DFT results

Task: estimate the r2SCAN+rVV10 result for UCsH2Br8 (P-1).
Answer: occupation n_5p per Cs atom 6.0, VBM-referenced center of mass of the occupied Cs 5p partial DOS -6.91 eV, occupation n_6d per U atom 2.5, occupation n_5f per U atom 2.8, VBM-referenced center of mass of the occupied U 5f partial DOS -0.87 eV and occupation n_1s per H atom 0.5